- monoclinic ordered Mg₀.₅Zn₀.₅S₀.₅Se₀.₅ [Pm]: HSE energy of mixing from Zn2SSe and Mg2SSe in the Pmn21 structure 11.27 meV/atom